DFT results

1. CdHg2Zn2Se5 [R3m]: Stillinger-Weber (force field) cell volume V (hexagonal axes) 771.8 Å³, number of formula units Z 3
2. rock salt CdO: GGA-PBEsol unit cell volume 102.9 Å³, number of atoms in the cell 8
3. TaRhSn [F-43m]: r²SCAN unit cell volume (12 atoms) 233.9 Å³
4. NiCoFe4O8 [R3m]: r2SCAN+U cell volume (hexagonal axes, 42 atoms) 448.6 Å³, volume per atom 10.68 Å³
5. Hg5TeS4 [P3m1]: r2SCAN+rVV10 cell volume 546.0 Å³, number of formula units Z 2
6. Ga2Al3BN6 [P3m1]: MACE-MPA-0 (machine-learned potential) unit-cell volume 122.9 Å³, number of formula units Z 1, volume per atom 10.24 Å³
7. Hf2TiGeO8 [Cmmm]: LDA volume of the unit cell 262.5 Å³, number of formula units Z 2
8. Rb2MgCrH6 [P-3m1]: GGA-PBEsol cell volume V (Z = 1) 156.3 Å³
9. ErSi [Cmcm]: HSE06+D3 volume of the unit cell (8 atoms) 158.8 Å³
10. Ti2Ta2VC5 [I4/mmm]: r²SCAN conventional cell volume 207.6 Å³, number of formula units Z 2
11. InGa3N4 [Pmc21]: r2SCANh volume of the unit cell (32 atoms) 390.7 Å³
12. MgNi2In2 [Pmmn]: r²SCAN unit cell volume (Z = 2) 172.2 Å³, volume per atom 17.22 Å³